First-principles data

When KAg2AsCl6 (R3) is calculated with HSE06 hybrid DFT, the theoretical least direct gap is 3.96 eV and the theoretical band gap with spin-orbit coupling is 3.88 eV. We ran r2SCAN+rVV10 on Ho₂CeCs₃Te₆ (#12) and found that its volume is 39.6 Å³/atom.